DFT results

With r2SCAN meta-GGA, we obtain for Cs2InBiI6 (Fm-3m) a volume of the unit cell (Z = 4) of 1989 Å³.
Calculations on Sc<sub>3</sub>CuZn<sub>3</sub>Si<sub>2</sub> (P-62m) with BEEF-vdW yield a volume of the unit cell (Z = 1) of 149.1 Å³.
Calculations on Zr2CuSb3 (P-4m2) with PET-MAD-S 1.6 (machine-learned potential) yield a volume of the unit cell (6 atoms) of 133.9 Å³.
Calculations on RuO<sub>2</sub> (Pa-3) with r2SCAN meta-GGA yield a volume of the unit cell (Z = 4) of 113.7 Å³.
Calculations on YSc<sub>2</sub>InGa<sub>2</sub>N<sub>6</sub> (Cm) with PET-OMat-S (machine-learned potential) yield a volume of the unit cell (24 atoms) of 285.4 Å³.
Calculations on Be<sub>4</sub>ZnTe<sub>5</sub> (R-3m) with PET-OMat-S (machine-learned potential) yield a volume of the unit cell (hexagonal axes) of 617.1 Å³ and a number of atoms in the cell of 30.
Calculations on Ra2LuAg5S6 (C2/m) with r2SCAN meta-GGA yield a volume of the unit cell (28 atoms) of 664.4 Å³.
With r2SCAN meta-GGA, we obtain for ErGa<sub>2</sub> (P6/mmm) a volume of the unit cell of 60.51 Å³ and a number of atoms in the cell of 3.
Calculations on Au8Ga (I4/mmm) with r2SCAN meta-GGA yield a volume of the unit cell of 312.7 Å³ and a number of atoms in the cell of 18.
With DFT (PBEsol), we obtain for Pt<sub>4</sub>Sn (P4/m) a volume of the unit cell of 317.2 Å³ and a number of formula units Z of 4.
With r2SCAN meta-GGA, we obtain for LaAl<sub>2</sub>Ge<sub>2</sub> (P-3m1) a volume of the unit cell (Z = 1) of 112.5 Å³.
With GFN1-xTB (tight binding), we obtain for ordered Ga<sub>0.75</sub>Al<sub>0.25</sub>P (Cm) a volume of the unit cell (16 atoms) of 355.2 Å³ and a volume per atom of 22.20 Å³.
With SCAN, we obtain for Ca<sub>6</sub>SnS<sub>8</sub> (Fm-3m) a volume of the unit cell of 1447 Å³ and a number of formula units Z of 4.
With r2SCAN meta-GGA, we obtain for RuSiP<sub>3</sub> (P-31c) a volume of the unit cell (Z = 4) of 298.2 Å³ and a volume per atom of 14.91 Å³.
Calculations on MnTe (R-3m) with PET-OMat-S (machine-learned potential) yield a volume of the unit cell (hexagonal axes, 6 atoms) of 143.4 Å³.
With PET-OMat-S (machine-learned potential), we obtain for cubic perovskite SrFeO3 (Pm-3m) a volume of the unit cell (Z = 1) of 59.46 Å³.
With DFT (PBEsol), we obtain for MgSnSSe (R3m) a volume of the unit cell (hexagonal axes, Z = 3) of 272.7 Å³.
Calculations on Au2Cd3 (P-3m1) with PET-OMat-S (machine-learned potential) yield a volume of the unit cell of 110.2 Å³ and a number of atoms in the cell of 5.
Calculations on NbIrLi (P-62m) with PET-OMat-S (machine-learned potential) yield a volume of the unit cell of 135.3 Å³ and a number of atoms in the cell of 9.
With r2SCAN meta-GGA, we obtain for NiCuSb2 (P-3m1) a volume of the unit cell (4 atoms) of 73.08 Å³ and a volume per atom of 18.27 Å³.
Calculations on La2InTe (R-3m) with SevenNet-l3i5 (machine-learned potential) (remark: doubtful: it relaxed to a cell whose proportions differ from the given one's by over 8%) yield a volume of the unit cell (hexagonal axes, Z = 3) of 431.7 Å³.
Calculations on ZrSiO4 (I41/amd) with r2SCAN meta-GGA yield a volume of the unit cell (Z = 4) of 261.6 Å³ and a volume per atom of 10.90 Å³.
Calculations on TiAsTe<sub>4</sub> (Cmc2<sub>1</sub>) with r2SCAN+D4 yield a volume of the unit cell of 684.0 Å³ and a number of formula units Z of 4.
With r2SCAN meta-GGA, we obtain for LiPtPb<sub>4</sub> (I4/mcm) a volume of the unit cell (24 atoms) of 597.4 Å³.
With HSE06 hybrid DFT, we obtain for CsRbPdSi<sub>2</sub> (P3m1) a volume of the unit cell (5 atoms) of 218.9 Å³.
With r2SCAN meta-GGA, we obtain for TiSnO<sub>4</sub> (Cmmm) a volume of the unit cell (12 atoms) of 135.7 Å³.
Calculations on UCo<sub>2</sub>Ni<sub>2</sub>In (Imm2) with SevenNet-0 (machine-learned potential) yield a volume of the unit cell of 169.1 Å³ and a number of atoms in the cell of 12.
Calculations on MnHgSeTe (P3m1) with HSE06 hybrid DFT (remark: not the ground state) yield a volume of the unit cell (8 atoms) of 246.9 Å³.
Calculations on RuIr<sub>5</sub> (P4/mmm) with r2SCAN meta-GGA yield a volume of the unit cell (Z = 1) of 84.48 Å³.
With PET-OMat-S (machine-learned potential), we obtain for Pb<sub>2</sub>GaBiO<sub>6</sub> (P4/mmm) a volume of the unit cell (10 atoms) of 141.2 Å³ and a volume per atom of 14.12 Å³.
With r2SCAN meta-GGA, we obtain for AgCd<sub>4</sub>P<sub>3</sub> (I-4m2) a volume of the unit cell of 360.3 Å³, a number of formula units Z of 2 and a volume per atom of 22.52 Å³.
With SevenNet-0 (machine-learned potential), we obtain for Nb<sub>6</sub>V<sub>7</sub> (R-3m) a volume of the unit cell (hexagonal axes) of 617.8 Å³ and a number of atoms in the cell of 39.